Calculated properties

TiTaRh2 (P4/mmm); r2SCAN meta-GGA; mean imaginary dielectric constant ε₂ due to interband transitions at wavelengths of 800 to 2500 nm 30
Pd₈Sb₂Te (#12); r2SCAN meta-GGA; mean imaginary dielectric constant ε₂ due to interband transitions at wavelengths of 800 to 2500 nm 43
Y₆Si₂Te₃S (#12); r²SCAN+rVV10; mean imaginary dielectric constant ε₂ due to interband transitions at wavelengths of 800 to 2500 nm 4.8
ScRhIn (#62); r2SCAN meta-GGA; mean imaginary dielectric constant ε₂ due to interband transitions at wavelengths of 800 to 2500 nm 35
Ti₅MoC₆ (#12); r2SCAN meta-GGA; mean imaginary dielectric constant ε₂ due to interband transitions at wavelengths of 800 to 2500 nm 18